## suredaite (PbSnS3), electrons as charge carriers
HSE06 + spin-orbit coupling results
peak τ-scaled power factor σS²/τ at 300 K: 19 ×10¹⁰ W/(m K² s)
peak τ-scaled power factor σS²/τ at 600 K: 42 ×10¹⁰ W/(m K² s)
peak τ-scaled power factor σS²/τ at 900 K: 57 ×10¹⁰ W/(m K² s)

## Cd5 S4 Se1 (R3m, rhombohedral), (01-120)-oriented surface
band alignment in G0W0 (on r²SCAN's bands) results
G0W0 ionization potential of the most stable surface: 6.89 eV
depth of the G0W0 quasiparticle conduction band edge below the vacuum level: 4.91 eV

## As4 Ca2 Mg1 Pd3 (P-4m2, tetragonal)
r²SCAN results
principal EFG component Vzz at the Ca site: 1.20 ×10²¹ V/m²
η of the EFG at Ca: 0.03
magnitude of the Ca quadrupole coupling constant: 1.18 MHz
highest Ca NQR frequency: 0.253 MHz
principal EFG component Vzz at the Mg site: -0.06 ×10²¹ V/m²
η of the EFG at Mg: 0.00

## Co1 P1 Sr1 Zn1 (P4/nmm, tetragonal)
HSE06 results
largest magnitude of the magnetisation integrated over one Co-centred atomic sphere: 0.81 Bohr magnetons

## Ca2 Mg1 Zn9 (R-3m, rhombohedral)
r²SCAN results
Drude plasma frequency: 5.90 eV
RMS Fermi velocity: 8.26 ×10⁵ m/s
ρ0 × λ: 12.6 ×10⁻¹⁶ Ω m²
minimum unscreened plasma frequency: 5.71 eV
largest principal plasma frequency: 6.25 eV
ρ0λ along the best axis: 11.3 ×10⁻¹⁶ Ω m²

## O5 Ti2 Zr1 (Cmcm, orthorhombic)
r²SCAN+U results
net magnetic moment μ: 0.00 Bohr magnetons per atom

## lead germanate (P3, trigonal)
r²SCAN results
lattice parameter a: 10.297 Å
unit-cell parameter c: 10.740 Å
lab value: a = 10.19, c = 10.624 Å (ferroelectric, trigonal P3)

## Cr1 Ru4 V3 (Im-3m, cubic)
PBEsol results
remark: without LO-TO splitting
highest optical phonon frequency at Γ: 270 1/cm

## Ca2Pd5As2 (P4/mmm)
r²SCAN results
principal EFG component Vzz at the As site: 15.3 ×10²¹ V/m²
η of the EFG at As: 0.00
magnitude of the As quadrupole coupling constant: 115 MHz
highest As NQR frequency: 57.5 MHz

## Ir1 Mg3 O6 (R-3, rhombohedral)
r²SCAN results
frequency of the lowest Γ-point optical mode: 119 1/cm

## Ag1 Au2 Ga2 Lu1 (P-3m1, trigonal)
MACE-MPA-0 (machine-learned potential) results
ΔEf: -0.49 eV per atom

## LuTiO3 (Cc)
r²SCAN+U results
ρ: 7.36 g cm⁻³